Task: estimate the HSE06+D3 result for AuCuCs2O2 (No. 44).
Answer: net magnetisation 0.00 μB per formula unit

Q: What does GGA-PBEsol give for Be2Co2B (No. 164)?
A: The net magnetic moment is 0.00 μB/formula unit.

Task: estimate the r2SCAN+rVV10 result for NbKO2 (No. 194).
Answer: net magnetic moment 0.00 μB/formula unit

Task: estimate the PBEsol+SOC result for Pt2NdGe2 (No. 139) (remark: other calculations of this phase find no net moment).
Answer: magnetic moment per formula unit 3.49 μB

Q: What does r²SCAN give for LiWO3 (R3c)?
A: The total spin moment is 0.00 μB per formula unit.

Task: estimate the PBEsol+SOC result for Ti2Rh2CoCuAl2 (P-4m2) (remark: other calculations of this phase find no net moment).
Answer: magnetic moment 1.16 μB/formula unit

Q: What does vdW-DF-cx give for pyrochlore Os2KO6?
A: The net magnetic moment is 0.00 μB/formula unit.

Task: estimate the r²SCAN result for Sc2AsS (P4/mmm).
Answer: total magnetic moment per formula unit 0.00 μB

Q: What does r²SCAN give for Ba4SrAu2O8 (I4/mmm)?
A: The total magnetic moment per formula unit is 0.00 μB.

Task: estimate the GGA-PBEsol result for IrMn3Si (No. 198).
Answer: total spin moment 5.93 μB per formula unit

Q: What does r²SCAN give for Cs2Te2 (No. 55)?
A: The magnetic moment per formula unit is 0.00 μB.

Q: What does HSE06+D3 give for POBr3 (Pnma)?
A: The magnetic moment per formula unit is 0.00 μB.

Task: estimate the GGA-PBE result for Be2NiTm (No. 63) (remark: 4f moments left out).
Answer: total spin moment per formula unit 0.00 μB

Q: What does r²SCAN give for VZr4Mg2N8 (No. 139)?
A: The magnetic moment is 0.00 μB/formula unit.

Task: estimate the HSE06 result for AgMnSrP (No. 129) (remark: other calculations of this phase find no net moment).
Answer: magnetic moment per formula unit 4.53 μB

Task: estimate the GGA-PBEsol result for Co3FeB4 (No. 6).
Answer: magnetic moment 0.88 μB per formula unit

Q: What does r2SCAN+rVV10 give for AlIn2Hf4N2 (No. 194)?
A: The magnetic moment is 0.00 μB per formula unit.

Q: What does GGA-PBEsol give for PdCeP (No. 194) (remark: other calculations of this phase find no net moment)?
A: The total magnetic moment is 0.94 μB per formula unit.

Q: What does r²SCAN give for Na6Si2Se7 (No. 15)?
A: The net magnetisation is 0.00 μB per formula unit.

Task: estimate the r2SCAN+rVV10 result for SbTe2Se6 (No. 2).
Answer: total spin moment per formula unit 0.00 μB

Task: estimate the GGA-PBE result for ZnSrSi (No. 194).
Answer: total magnetic moment per formula unit 0.00 μB

Q: What does GGA-PBE give for gadolinium(III) hydroxide (No. 176)?
A: The magnetic moment per formula unit is 0.00 μB.

Task: estimate the HSE06 result for PbFCl-type calcium hydride chloride (No. 129).
Answer: net moment per formula unit 0.00 μB

Q: What does r2SCAN+rVV10 give for Bi2CdSr (No. 139)?
A: The net magnetisation is 0.00 μB per formula unit.